## CrP2 (Cmc21)
DFT-r2SCAN results
highest zone-centre line's slope with pressure: 3.71 cm⁻¹ per GPa
highest zone-centre line's Grüneisen parameter: 1.16
highest Raman-active line's slope with pressure: 3.71 cm⁻¹ per GPa
least Grüneisen parameter of a zone-centre line above 50 cm⁻¹: 0.95
bulk modulus under hydrostatic pressure: 170 GPa

## Rb2LiScCl6 (Fm-3m)
DFT-r2SCAN results
highest zone-centre line's slope with pressure: 10.28 cm⁻¹ per GPa
highest zone-centre line's Grüneisen parameter: 0.86
highest Raman-active line's slope with pressure: 12.15 cm⁻¹ per GPa
least Grüneisen parameter of a zone-centre line above 50 cm⁻¹: 0.86
bulk modulus under hydrostatic pressure: 26 GPa
highest vibration at Γ, without the longitudinal shift: 311 cm⁻¹